orthorhombic Cu2CdSiSe2Te2 [Fmm2]
functional: r2SCAN
theoretical energy gap: 0.57 eV

triclinic TeS [P1]
functional: r2SCAN
remark: doubtful: it relaxed to a cell whose proportions differ from the given one's by over 8%
theoretical energy gap: 1.21 eV